Simulation summary

Zr5Pb3S in P63/mcm, no. 193, Ca at infinite dilution / DFT (r2SCAN) (remark: it replaces Zr; with a chemical potential of -0.8 eV for the replaced atom) / solution energy referenced to the solute's elemental chemical potential: -1.07 eV
stannite Cu2HgSnSe4, Y at infinite dilution / DFT (r2SCAN) (remark: it replaces Sn; with a chemical potential of -0.57 eV for the replaced atom) / solution energy referenced to the solute's elemental chemical potential: -3.48 eV
Ni3Sn4 in C2/m, no. 12, Ge at infinite dilution / DFT (r2SCAN) (remark: it replaces Sn; with a chemical potential of 0.0 eV for the replaced atom) / solution energy referenced to the solute's elemental chemical potential: 0.18 eV
Al3TiN4 in Pm-3m, no. 221, Cu at infinite dilution / DFT (r2SCAN) (remark: it replaces Al; with a chemical potential of -2.23 eV for the replaced atom) / solution energy referenced to the solute's elemental chemical potential: -0.42 eV
Sc4GeS2 in Cmcm, no. 63, dilute substitutional N on the S site / DFT (r2SCAN) (remark: with a chemical potential of -4.25 eV for the replaced atom) / solution energy referenced to the solute's elemental chemical potential: -3.77 eV
alpha-Bi, Ta at infinite dilution / r2SCAN+rVV10 (remark: it replaces Bi) / solution energy referenced to the solute's elemental chemical potential: 3.05 eV / solution energy referenced to the solute chemical potential at saturation: 3.05 eV / relaxation volume ΔV_rel: -19.7 Å³ per solute atom
HfAl4C4 in P-3m1, no. 164, Si at infinite dilution / DFT (r2SCAN) (remark: it replaces Al; with a chemical potential of -0.39 eV for the replaced atom) / solution energy referenced to the solute's elemental chemical potential: -1.34 eV
Sb8Te9 in R-3m, no. 166, Mo at infinite dilution / r2SCAN+rVV10 (remark: it replaces Sb; with a chemical potential of -0.02 eV for the replaced atom) / solution energy referenced to the solute's elemental chemical potential: 0.36 eV
Rh4Si5 in P21/m, dilute Ta solute / DFT (r2SCAN) (remark: it replaces Rh; with a chemical potential of -1.63 eV for the replaced atom) / solution energy referenced to the solute's elemental chemical potential: 0.12 eV
HfCrP in Pnma, no. 62, La at infinite dilution / DFT (r2SCAN) (remark: it replaces Hf; with a chemical potential of -1.66 eV for the replaced atom) / solution energy referenced to the solute's elemental chemical potential: 0.27 eV
Ir3Ge7 in Im-3m, no. 229, Sb at infinite dilution / DFT (r2SCAN) (remark: it replaces Ge; with a chemical potential of 0.0 eV for the replaced atom) / solution energy referenced to the solute's elemental chemical potential: 0.78 eV
Ni8GeSi7 in P-1, no. 2, Cr at infinite dilution / DFT (r2SCAN) (remark: it replaces Ni; with a chemical potential of -0.64 eV for the replaced atom) / solution energy referenced to the solute's elemental chemical potential: 0.66 eV